First-principles data

compound  space group  case  method  remark  result  experiment
WK3Rb2O6  C2/m, no. 12  -  r²SCAN  -  distance to the convex hull 111 meV per atom; cohesive energy of the solid 4.26 eV per atom; density of states at the Fermi level 0.76 per eV per atom; unrenormalized Sommerfeld coefficient γ_0 21.4 mJ/(mol K²); crystallographic density D_x 4.31 g/cm³; formation energy with SOC -1.835 eV per atom  -
W64B36 metallic glass  -  -  r²SCAN  a learned potential made the glass  vibrational entropy at 300 K 3.18 k_B per atom; ZPVE 54.7 meV per atom  -
Au2Mg3Y  Pmc2_1, no. 26  -  r²SCAN  -  distance to the convex hull 3 meV per atom; cohesive energy of the solid 3.31 eV per atom; density of states at the Fermi level 0.46 per eV per atom; unrenormalized Sommerfeld coefficient γ_0 6.48 mJ/(mol K²); crystallographic density D_x 7.23 g/cm³; formation energy with SOC -0.645 eV per atom  -
Ru2VSi  Fm-3m, no. 225  at a pressure of 5 GPa  PBEsol+DMFT  not the ground state  γ 13.960 mJ/(mol K²)  -
Ni2Co5RuFe2  Cm, no. 8  -  PBEsol+DMFT  -  γ 121.3 mJ/(mol K²)  -
Al3InZn4Sr2  P-4m2, no. 115  -  r²SCAN  -  distance to the convex hull 49 meV per atom; cohesive energy of the solid 2.57 eV per atom; density of states at the Fermi level 0.37 per eV per atom; unrenormalized Sommerfeld coefficient γ_0 8.7 mJ/(mol K²); crystallographic density D_x 4.90 g/cm³  -
La2MgAu4Ge3  P-4m2  -  r²SCAN  -  distance to the convex hull 31 meV per atom; cohesive energy of the solid 4.20 eV per atom; density of states at the Fermi level 0.33 per eV per atom; unrenormalized Sommerfeld coefficient γ_0 7.8 mJ/(mol K²); crystallographic density D_x 10.21 g/cm³; formation energy with SOC -0.729 eV per atom  -
Al4La3Ge4  C2/m, no. 12  -  r²SCAN  -  distance to the convex hull 99 meV per atom; cohesive energy of the solid 4.38 eV per atom; density of states at the Fermi level 0.31 per eV per atom; unrenormalized Sommerfeld coefficient γ_0 7.9 mJ/(mol K²); crystallographic density D_x 5.44 g/cm³  -
Ti2Ge  I4/mcm, no. 140  -  PBEsol+DMFT  -  γ 4.026 mJ/(mol K²)  -
BaB2S4  Cc, no. 9  -  r2SCAN+rVV10, harmonic, at constant volume  -  constant-volume heat capacity at 298 K (r2SCAN, harmonic approximation) 133.7 J/(mol K)  -
TaNiGa  Cmcm  -3% biaxial strain in the (010) plane  PBEsol+DMFT  -  γ 3.354 mJ/(mol K²)  -
Cu4NiCo  P4/mmm, no. 123  -  PBEsol+DMFT  -  γ 38.040 mJ/(mol K²)  -
anti-NiAs-type NbN  -  -  r²SCAN  -  electron-phonon coupling parameter λ_ep 0.18; percentage of the electron-phonon coupling constant λ from the three lowest branches 35 %; superconducting T_c 0.00 K; superconducting critical temperature T_c (anisotropic calculation) 0.00 K; γ (with electron-phonon mass enhancement) 0.96 mJ/(K² mol of formula units); spin-summed density of states at the Fermi energy 0.17 per eV per atom  NbN (cubic, Fm-3m): superconducting temperature 16 K; NbN (phase not stated): electron–phonon coupling constant 0.95 (femtosecond pump-probe reflectivity), Sommerfeld coefficient 2.6 mJ/(mol K²) (low-temperature specific heat)
Sr2AgAu6Ge  C2/m  -  r²SCAN  -  distance to the convex hull 104 meV per atom; cohesive energy of the solid 3.52 eV per atom; density of states at the Fermi level 0.32 per eV per atom; unrenormalized Sommerfeld coefficient γ_0 7.5 mJ/(mol K²); crystallographic density D_x 10.79 g/cm³; formation energy with SOC -0.430 eV per atom  -
amorphous Si54P29Ba17 oxide  -  -  r2SCAN+rVV10  a learned potential made the glass  vibrational entropy at 300 K 2.01 k_B per atom; ZPVE 98.2 meV per atom  -
Ni2RuV2Si4  P3m1, no. 156  -  PBEsol+DMFT  -  γ 34.839 mJ/(mol K²)  -
CuBrCl  P2_1/m, no. 11  in the unit cell of AgBrCl  PBEsol+DMFT  -  γ 6.291 mJ/(mol K²)  -
Ag4Sc5Y  P4/mmm, no. 123  -  r²SCAN  -  distance to the convex hull 45 meV per atom; cohesive energy of the solid 3.76 eV per atom; density of states at the Fermi level 0.78 per eV per atom; unrenormalized Sommerfeld coefficient γ_0 18.4 mJ/(mol K²); crystallographic density D_x 5.71 g/cm³  -
Zr2Ti2BiAs  I4mm  -  r²SCAN  -  distance to the convex hull 36 meV per atom; cohesive energy of the solid 5.02 eV per atom; density of states at the Fermi level 0.57 per eV per atom; unrenormalized Sommerfeld coefficient γ_0 8.10 mJ/(mol K²); crystallographic density D_x 7.88 g/cm³; formation energy with SOC -0.685 eV per atom  -
Co2LaAsN  Cmcm, no. 63  (1 0 0) facet, thickness t = 3.7 Å  PBEsol+DMFT  -  γ 44.245 mJ/(mol K²)  -
Ni2Al  Pnma  -  r²SCAN  -  distance to the convex hull 86 meV per atom; cohesive energy of the solid 4.73 eV per atom; density of states at the Fermi level 0.57 per eV per atom; unrenormalized Sommerfeld coefficient γ_0 4.05 mJ/(mol K²); crystallographic density D_x 7.08 g/cm³  -
Ta2O5  Pbam, no. 55  -  r²SCAN  -  molar heat capacity at constant volume at 50 K 26.6 J/(mol K); molar heat capacity at constant volume at 100 K 60.9 J/(mol K); molar heat capacity at constant volume at 200 K 106.4 J/(mol K); molar heat capacity at constant volume at 298 K 130.2 J/(mol K); molar heat capacity at constant volume at 600 K 158.9 J/(mol K); molar heat capacity at constant volume at 1000 K 168.7 J/(mol K)  Ta2O5 (phase not stated): heat capacity 135.2 J/(mol K) (298.15 K)
ordered RuAl1.75In1.25  Cm, no. 8  -  PBEsol+DMFT  -  γ 0.916 mJ/(mol K²)  -
Pd6Cu5Se  Immm  -  r²SCAN  -  distance to the convex hull 41 meV per atom; cohesive energy of the solid 4.01 eV per atom; density of states at the Fermi level 0.32 per eV per atom; unrenormalized Sommerfeld coefficient γ_0 9.0 mJ/(mol K²); crystallographic density D_x 10.44 g/cm³  -